Computed values

Formula	Symmetry	System	Method	Remark	Result
La4RhZn	F-43m	-	DFT (r2SCAN)	-	number of electrons per f.u. not assigned to any atom 0.03
NiF3	Pm-3m	constrained to the TiF3 lattice	DFT (r2SCAN)	doubtful	near-Fermi-level density of states (DOS, window half-width ≈ 0.2 eV) 1.208 states/eV per atom; highest spin moment of any atom 1.399 μB
Hf2ZnGa3	Cmmm	-	DFT (r2SCAN)	-	stiffness coefficient c11 216 GPa; stiffness coefficient c12 70.7 GPa; stiffness coefficient c13 84.8 GPa; stiffness coefficient c22 197 GPa; stiffness coefficient c23 68.4 GPa; stiffness coefficient c33 191 GPa
Ca6Co3RhO12	P-1	-	r2SCAN+U	-	net magnetization 0.18 T
Cd3Mg2SeTe4	R3m	-	DFT (PBEsol)	-	min. optical phonon freq. at Γ (imag. as negative) 19.80 1/cm
Pb6B10O21	P-1	-	r2SCAN+SOC	-	spin splitting of the valence band 0.00 meV; linear spin-splitting coefficient for holes 0.00 eV Å; conduction-band spin splitting 0.00 meV; spin-splitting coefficient α for conduction electrons 0.00 eV Å
ordered Cd0.25Zn0.75Te	P-43m	vacancy on the Zn sublattice (V_Zn)	r2SCAN+rVV10 with HSE06 band edges	further charges may be stable	no. of unpaired e⁻ (charge -1) 1; no. of unpaired e⁻ (charge -2) 0.00
Mg2VN3	Cmc2_1	vacancy on the vanadium sublattice (v_V)	r2SCAN with HSE06 band edges	further charges may be stable	E_ZPL (hole capture, initial charge 0) 2.10 eV; Franck-Condon shift dFC for capture of a hole by a center of charge 0 0.59 eV; avg. phonon energy (h⁺ capture at q = 0) 102 meV; HR factor S, lower limit (h⁺ capture, charge state 0) 5.8; classical activation barrier to radiationless hole capture at a centre of charge 0 0.96 eV; emission peak energy for radiative hole capture in charge state 0 1.51 eV
La(H2PO2)3·H2O	P-1	(010) surface, ending in half a plane of H over O, from the bulk band edges	hybrid DFT (HSE06)	-	E_vac − E_VBM 8.55 eV
Dion–Jacobson RbCa2Ta3O10	-	free carriers (electrons)	HSE06+SOC	-	highest power factor normalised by the relaxation time at 300 K 3.9 ×10¹⁰ W/(m K² s); highest power factor normalised by the relaxation time at 600 K 9.7 ×10¹⁰ W/(m K² s); highest power factor normalised by the relaxation time at 900 K 18 ×10¹⁰ W/(m K² s)
cubic CuBr(110)/cubic SiGe(110) interface, fit 2	-	-	r2SCAN+rVV10	-	W_sep 1.10 J/m2; closest approach of atoms across the junction 2.27 Å; interfacial dipole shift 0.22 eV
Ca2N2F	C2/c	(001)-plane biaxial strain: +2%	DFT (r2SCAN)	-	unit cell dimension a 12.73 Å; b-axis lattice constant 4.150 Å; lattice parameter c 6.080 Å; calculated density 2.782 g/cm3; average distance from each atom to its closest neighbor 1.923 Å; smallest first-neighbour distance of nitrogen 1.330 Å
cubic BAs(3 3 1) surface	-	-	r2SCAN+rVV10	may be polar	γ_surf 2.11 J/m2
ordered Hf0.5Ti0.5Cu2	Cmmm	-	DFT (r2SCAN)	-	net spin moment 0.00 μB/atom
C15H15Br2NO4	P-1	-	r2SCAN+SOC	-	r2SCAN band gap with spin-orbit coupling 3.29 eV
Zr2FeGe	P2_1/m	-	DFT (r2SCAN)	-	calculated bandgap energy 0.00 eV
Ba2Sr6Pt	Fm-3m	-	DFT (r2SCAN)	-	volume 52.6 A^3/atom
La6WO12	R-3	free carriers (electrons)	r2SCAN+SOC	The electrons are so heavy that they may hop rather than move in bands, which the calculation assumes	600 K Seebeck coefficient when doped to 1e+18 carriers per cubic centimeter -773 uV/K; 600 K Seebeck coefficient when doped to 1e+19 carriers per cubic centimeter -574 uV/K; 600 K Seebeck coefficient when doped to 1e+20 carriers per cubic centimeter -375 uV/K; 600 K Seebeck coefficient when doped to 1e+21 carriers per cubic centimeter -169 uV/K
LaTiSbO6	P312	-	DFT (r2SCAN)	-	refractive index for light polarized perpendicular to the c axis 2.113; n (E ∥ c) 1.949
VSe2	C2/m	-	r2SCAN+SOC	-	MAE 0.11 meV per magnetic atom; dimensionless magnetic hardness (κ) 2.83; upper bound on (BH)_max 8 kJ/m³; spin magnetization μ₀M 0.20 T
rock-salt NaI(100) on hexagonal MnTe(10-10)	-	-	r2SCAN+rVV10 with HSE06 band edges	-	valence band discontinuity ΔEv (positive if higher in NaI) -0.938 eV; conduction band discontinuity ΔEc (positive if higher in NaI) 2.47 eV
Bi2SeO6	Ccce	-	r2SCAN+D4	-	volume 13.8 A^3/atom
D019 Zr3Al	-	-	DFT (r2SCAN)	-	stiffness coefficient c11 159 GPa; stiffness coefficient c12 84.0 GPa; stiffness coefficient c13 60.8 GPa; stiffness coefficient c33 185 GPa; stiffness coefficient c44 55.7 GPa
SrZrV2O8	C2/m	positive charge carriers (holes)	HSE06+SOC	-	600 K Seebeck coefficient when doped to 1e+18 carriers per cubic centimeter 726 uV/K; 600 K Seebeck coefficient when doped to 1e+19 carriers per cubic centimeter 528 uV/K; 600 K Seebeck coefficient when doped to 1e+20 carriers per cubic centimeter 332 uV/K; 600 K Seebeck coefficient when doped to 1e+21 carriers per cubic centimeter 155 uV/K
Sr12P5N2	C2/m	-	r2SCAN+rVV10	-	resistivity–mean free path product along the worst axis 168 ×10⁻¹⁶ Ω m²; transport spin polarization Pt 7 %
N in place of Ge or Si at the interface of Ge on Si(111)	-	1.95×10¹⁴ per cm²	DFT (r2SCAN)	another sort of site lies lower	impurity energy at the interface relative to the Si interior -0.08 eV; impurity energy at the interface relative to the Ge interior -0.58 eV; transfer energy from bulk Si to bulk Ge 0.50 eV
Na2CaEuF8	I-4m2	-	DFT (r2SCAN)	-	calculated bandgap energy 0.07 eV
HfS2	R-3m	Hf-site Ta (Ta_Hf), in the growth environment that most promotes this defect	r2SCAN+rVV10 with HSE06 band edges	further charges may be stable	defect formation enthalpy with the Fermi energy at midgap 0.24 eV
BaO2	C2/c	O-site N (N_O)	r2SCAN with HSE06 band edges	-	300 K emission peak width (FWHM) for capture of a VBM hole by the -1 charge state 0.79 eV
Se-Te-Ge glass (33 at.% Te and 28 at.% Ge, balance Se)	-	-	r2SCAN+rVV10	a learned potential made the glass	mass density (ρ) 4.730 g/cm3; elastic modulus 17.692 GPa; mean coordination number 2.587; mean nearest-neighbour bond distance 2.506 Å; E_form -0.087 eV atom⁻¹
La2Cu2O5	Cc	-	r2SCAN+U	-	maximum local moment m_max 0.62 μB; net magnetization 0.00 T; energetic preference for ferromagnetism over the lowest-lying alternative ordering -80 meV per magnetic atom
Ta2SiB3	Cmcm	-	DFT (r2SCAN)	-	net spin moment 0.00 μB/atom